At the HSE06 level, C on O's site next to Ca on Hf's site in monoclinic HfO2 (P21/c) shows a binding energy (positive if they attract) (C_O(+4) + Ca_Hf(-2) → C_O–Ca_Hf(+2)) of 2.56 eV, a binding energy (positive if they attract) (C_O(+2) + Ca_Hf(-2) → C_O–Ca_Hf(0)) of 1.68 eV, a binding energy (positive if they attract) (C_O(+1) + Ca_Hf(-2) → C_O–Ca_Hf(-1)) of 1.02 eV, a binding energy (positive if they attract) (C_O(-1) + Ca_Hf(-2) → C_O–Ca_Hf(-3)) of -0.54 eV and a binding energy (positive if they attract) (C_O(-2) + Ca_Hf(-2) → C_O–Ca_Hf(-4)) of -1.66 eV.
According to r2SCAN+rVV10, the tetragonal TeO₂(101)/trigonal CaSb₂O₆(11-20) interface has a work of separation of 1.29 J/m², a shortest distance across of 1.98 Å and an interface dipole of -0.59 eV.